DFT results

SrCu3O4 (strontium copper oxide) (#47); rev-vdW-DF2; total spin moment: 0.00 μB/formula unit
intermetallic Mn3Sn (#194); OFR2 (remark: other calculations of this phase find no net moment); total spin moment: 5.23 μB/formula unit
Cr2VO5 (chromium vanadium oxide) (#15); r2SCAN+U; total spin moment: 0.20 μB/formula unit
CsH (cesium hydride) (#227); DFT (r2SCAN); total spin moment: 0.00 μB/formula unit
intermetallic RhNi3Cu4 (#139); DFT (LDA) (remark: another spin order may be lower); total spin moment: 0.8 μB/formula unit
Sc2Te (scandium telluride) (#129); DFT (r2SCAN) (remark: the magnetic order is undecided); total spin moment: 0.00 μB/formula unit
LaIrAgGe2 (lanthanum iridium silver germanide) (#129); DFT (r2SCAN); total spin moment: 0.00 μB/formula unit
La2MnRh4Sb3 (lanthanum manganese rhodium antimonide) (#115); DFT (r2SCAN); total spin moment: 0.3 μB/formula unit